r²SCAN+rVV10 shifted to the HSE06 gap predicts that C2H8Co3O10S2 (P21/c) has a direct absorption onset at α = 1 μm⁻¹ of 4.62 eV, a calculated blueshift of the absorption onset from the bandgap of 0.17 eV, a direct absorption onset at α = 10 μm⁻¹ of 4.73 eV, a direct optical absorption coefficient α at λ = 589 nm of 0.00 per μm and an ideal solar cell efficiency for a 0.5 μm thick absorber with direct absorption only of 0.0 %.

r²SCAN shifted to the HSE06 gap predicts that Na2CuH3 (Cmce) has a direct absorption onset at α = 1 μm⁻¹ of 4.13 eV, a calculated blueshift of the absorption onset from the bandgap of 0.48 eV, a direct absorption onset at α = 10 μm⁻¹ of 4.34 eV, a direct optical absorption coefficient α at λ = 589 nm of 0.00 per μm and an ideal solar cell efficiency for a 0.5 μm thick absorber with direct absorption only of 0.0 %.

r²SCAN+rVV10 shifted to the HSE06 gap predicts that CuSb2F12 (P-1) has a direct absorption onset at α = 1 μm⁻¹ of 4.73 eV, a calculated blueshift of the absorption onset from the bandgap of 0.01 eV, a direct absorption onset at α = 10 μm⁻¹ of 7.67 eV, a direct optical absorption coefficient α at λ = 589 nm of 0.00 per μm and an ideal solar cell efficiency for a 0.5 μm thick absorber with direct absorption only of 0.0 %.

r²SCAN+U shifted to the HSE06 gap gives CoTaNbO6 (P42nm) a direct absorption onset at α = 1 μm⁻¹ of 3.51 eV, a calculated blueshift of the absorption onset from the bandgap of 0.04 eV, a direct absorption onset at α = 10 μm⁻¹ of 3.99 eV, a direct optical absorption coefficient α at λ = 589 nm of 0.00 per μm and an ideal solar cell efficiency for a 0.5 μm thick absorber with direct absorption only of 1.2 %.